Simulation summary

When ScNi2P2 in P-3m1 is calculated with vdW-DF-C09, the cell volume (Z = 1) is 71.04 Å³ and the volume per atom is 14.21 Å³.